Mg2Zn2SeTe3 (Fmm2) | LDA | cell volume V 908.7 Å³ | number of atoms in the cell 32 | volume per atom 28.40 Å³